orthorhombic V2FeGe [Ama2] | r2SCAN meta-GGA | states at the Fermi level per eV per atom of its element (V 3d): 0.78 | states at the Fermi level per eV per atom of its element (Fe 3d): 0.52 | states at the Fermi level per eV per atom of its element (Ge 4s): 0.014 | states at the Fermi level per eV per atom of its element (Ge 4p): 0.10
Pd14Ag4Hg16Cd15S10 [P-4m2] | r2SCAN+rVV10 | volume: 20.5 Å³/atom
orthorhombic MnCrO4 [Cmcm], (112)-oriented surface, top layer O, then O, from the bulk band edges | r2SCAN+U | surface electron affinity: 5.90 eV
cubic Pd7Ga [Fm-3m] | r2SCAN meta-GGA | permittivity at 633 nm (ε1): -14 | permittivity at 633 nm (ε2): 17
monoclinic Mo2O4(SO4) [P21] | r2SCAN+U | volume: 14.2 Å³/atom
β′-MoO3 | r2SCAN+U | density: 4.47 g/cm³ | energy above competing phases: -37 meV/atom [measured: MoO3 (Pnma): density = 4.696 g/cm³ (299 K)]
monoclinic K3CeP2S8 [P21/c] | r2SCAN+rVV10 (remark: elastically unstable) | elastic constant (C46): -7.2 GPa
Pm-3m PbTiO3(100) on F-43m AlSb(100) | r2SCAN+rVV10 | shortest distance across: 1.83 Å
hexagonal WFeB4 [P-6m2] | r2SCAN meta-GGA | colour CIELAB (L*): 75 | colour CIELAB (a*): 2 | colour CIELAB (b*): 1 | colour CIELAB (C*): 3
ZrTaZn4 [F-43m] | r2SCAN meta-GGA | mean Bader basin volume (Zr): 15.1 Å³ | mean Bader basin volume (Ta): 19.4 Å³ | mean Bader basin volume (Zn): 14.7 Å³
zinc-blende Si0.5Ge0.5, complex of Sb substituting for Si and a Ge-site vacancy, an ordered alloy | HSE06 hybrid DFT (remark: Sb_Si–v_Ge(-2) can rearrange into a lower defect; Sb_Si–v_Ge can rearrange into a lower defect; shallow levels aren't counted) | lowest stable charge: -2 e
trigonal Sc3Mg7N2 [P-3m1] | r2SCAN meta-GGA | bulk modulus: 62 GPa
diopside (CaMgSi2O6) [C2/c] | r2SCAN meta-GGA | nearest neighbours (Si–O): 1.59 Å | nearest neighbours (Mg–O): 2.05 Å | nearest neighbours (Ca–O): 2.34 Å
NaCl (100) [Fm-3m] grown on CuGaS2 (110) [I-42d], lattice match 2 | r2SCAN+rVV10 | work of separation: 0.318 J/m² | shortest distance across: 2.44 Å | interface dipole: -1.35 eV
Zr6TaIr5 [Cmmm] | r2SCAN meta-GGA | electrons per atom (filled shells, Zr 4d): 3.0 | band centre from the Fermi level (filled shells, Zr 4d): -3.03 eV | electrons per atom (filled shells, Ta 5d): 4.3 | band centre from the Fermi level (filled shells, Ta 5d): -1.45 eV | electrons per atom (filled shells, Ir 5d): 8.0 | band centre from the Fermi level (filled shells, Ir 5d): -3.43 eV
monoclinic HgZn2SSe2 [Cm] | Stillinger-Weber (force field) | lowest optical phonon at the zone centre (negative if imaginary): 71.67 cm⁻¹